Crystal, Symmetry, Case, Functional, Remark, Result
hexagonal osmium monoboride, -, -, HSE, -, density of states within about 0.2 eV of the Fermi energy 0.171 states/eV per atom; avg. Fermi velocity v_F 10.74 10⁵ m/s
Ca2Co2N3, "C2/m, monoclinic", -, MVS, -, total magnetic moment per atom 0.67 μB per atom
amorphous Al62Si38 oxide, -, -, r2SCAN+rVV10, a learned potential made the glass, density ρ 2.728 g cm⁻³; Young's modulus 107 GPa; average cation coordination 4.27; average bond length 1.736 Å; formation energy -3.08 eV atom⁻¹
α-germanium monotelluride, -, zinc interstitial defect (Zn_{i}), r2SCAN+rVV10 with HSE06 band edges, -, N_unpaired (q = +2) 0.00; N_unpaired (q = +1) 1